Calculated properties

HSE run on SnSc4PTe2 (space group #10) finished: conventional cell volume (8 atoms) = 188.8 Å³
GGA-PBEsol run on MnTe (space group P63/mmc) (remark: not the ground state) finished: conventional cell volume = 83.34 Å³, number of formula units Z = 2
PET-OMAD-S (machine-learned potential) run on WC-type MoP finished: conventional cell volume = 28.15 Å³, number of atoms in the cell = 2
GGA-PBE run on Ru2CaSrO6 (space group #225) finished: conventional cell volume = 489.8 Å³, number of atoms in the cell = 40
GGA-PBEsol run on La2SrTe2F4 (space group #139) finished: conventional cell volume (18 atoms) = 368.4 Å³
GGA-PBE run on CuAu-ordered GaInSb2 finished: conventional cell volume = 134.2 Å³, number of atoms in the cell = 4
SevenNet-l3i5 (machine-learned potential) run on CoFeMo3CrB4 (space group #6) finished: conventional cell volume = 101.2 Å³, number of atoms in the cell = 10
r2SCAN+rVV10 run on CrBiCl6 (space group #146) finished: conventional cell volume (hexagonal axes) = 627.1 Å³, number of atoms in the cell = 24, volume per atom = 26.13 Å³
LDA run on PbTe (space group #194) finished: conventional cell volume (Z = 2) = 130.8 Å³
MS0 run on CaMgGa2 (space group Fm-3m) finished: conventional cell volume (16 atoms) = 337.5 Å³
r2SCAN+U run on CaCuO2 (space group Cmcm) finished: conventional cell volume (Z = 8) = 385.3 Å³, volume per atom = 12.04 Å³
revTPSS run on Y3Sc2Ge3 (space group P63/mcm) finished: conventional cell volume = 360.3 Å³, number of atoms in the cell = 16